Simulation summary

[r2SCAN+rVV10] Sc2Te3 (space group Immm): S_vib at 50 K = 30.5 J/(mol K), S_vib at 100 K = 81.0 J/(mol K), S_vib at 200 K = 153.5 J/(mol K), S_vib at 298 K = 200.5 J/(mol K), S_vib at 600 K = 286.0 J/(mol K), S_vib at 1000 K = 349.0 J/(mol K)
[r2SCAN+rVV10] FeTa2S6 (space group Cm, no. 8): S_vib at 50 K = 16.2 J/(mol K), S_vib at 100 K = 54.9 J/(mol K), S_vib at 200 K = 142.2 J/(mol K), S_vib at 298 K = 213.3 J/(mol K), S_vib at 600 K = 358.2 J/(mol K), S_vib at 1000 K = 469.8 J/(mol K)